First-principles data

With rMS-RPBEl, we obtain for Pd3Pt3Cu4 [P2/c] (2 + 2 superlattice) a DOS within ~0.4 eV of E_F of 0.826 states/eV per atom.
Calculations on substitutional zinc on the silver site (next to 2 Ag, 6 Ca and 1 Sr) in SrCa3Ag4 [Pmm2, #25] (1 in 16) with AM05 yield a DOS within ~0.4 eV of E_F of 0.560 states/eV per atom.
Calculations on V2IrCo2 [P4/mbm, #127] with SCAN+rVV10 yield a DOS within ~0.4 eV of E_F of 0.857 states/eV per atom.
With HSE, we obtain for Ca3Ag2Al9 [C2/m] a DOS within ~0.4 eV of E_F of 0.202 states/eV per atom.
Calculations on In8Ge3 [C2/m, #12] with r²SCAN (remark: doubtful: the k-mesh, or the interpolation on it, may be too coarse) yield a DOS within ~0.4 eV of E_F of 0.417 states/eV per atom.
With DFT-LDA, we obtain for cubic spinel MgMn2O4 [Fd-3m] a DOS within ~0.4 eV of E_F of 0.861 states/eV per atom, a spin polarisation in the vicinity of the Fermi level of -40.84 % and a largest local magnetic moment (spin contribution) of 2.101 μB.
Calculations on SrCaAuAl [Amm2, #38] with HSE yield a DOS within ~0.4 eV of E_F of 0.638 states/eV per atom.
With vdW-DF-C09, we obtain for a neutral indium vacancy (next to 1 Au, 1 Cu and 6 Sn) in AuCuInSn3 [P3m1, #156] (36-atom cell) a DOS within ~0.4 eV of E_F of 0.404 states/eV per atom.
Calculations on substitutional lead on the germanium site in PdTi2Ge2 [P4/mbm, #127] (25% Pb) with GGA-PBEsol yield a DOS within ~0.4 eV of E_F of 0.798 states/eV per atom.
Calculations on Ba2AgB2S6 [C2/m, #12] with r²SCAN yield a DOS within ~0.4 eV of E_F of 0.135 states/eV per atom.
Calculations on IrPt3Ge4 [Pm, #6] with mBEEF yield a DOS within ~0.4 eV of E_F of 0.266 states/eV per atom.
With WC, we obtain for Ge3Si2C [P3m1, #156] (at 4 GPa) a DOS within ~0.4 eV of E_F of 0.135 states/eV per atom.
With GGA-PBEsol, we obtain for TaNb5Mo6 [Immm, #71] a DOS within ~0.4 eV of E_F of 0.672 states/eV per atom.
Calculations on substitutional tungsten on the tantalum site (site 1 of 2) in Ta2MoAlN2 [P2_1/m, #11] (1 in 8) with HSE yield a DOS within ~0.4 eV of E_F of 0.283 states/eV per atom.
Calculations on Ba5V5O14 [P-3m1, #164] with r²SCAN (remark: doubtful: the run may have ended in a false, metastable or unconverged electronic or spin state) yield a DOS within ~0.4 eV of E_F of 0.263 states/eV per atom and a spin polarisation in the vicinity of the Fermi level of 96.64 %.
With optPBE-vdW, we obtain for substitutional cadmium on the aluminum site in HfGaAl2 [I4/mmm, #139] (1 in 18) a DOS within ~0.4 eV of E_F of 0.339 states/eV per atom.